Computed values

crystal, symmetry, theory, electronic specific heat coefficient [mJ/(mol K²)]
Au2RhSc, I-4m2, PBEsol+DMFT, 4.256
Al6Rh3Ni2Co, Pm, PBEsol+DMFT, 17.95
V2CAs2, R-3m, PBEsol+DMFT, 9.650
Ta2Mn3Ni, R-3m, PBEsol+DMFT, 11.976